First-principles data

DFT-PBEsol predicts that Zr4PtZn (Cmmm, no. 65) has a conventional cell volume (Z = 2) of 235.5 Å³ and a volume per atom of 19.63 Å³.